Computed values

Formula; Symmetry; Theory; Result
AuAlTeSe; #99; r²SCAN; "cell volume V 178.9 Å³; number of formula units Z 2"
baddeleyite-type TiO₂; #14; PBEsol; "cell volume V (12 atoms) 114.6 Å³; volume per atom 9.547 Å³"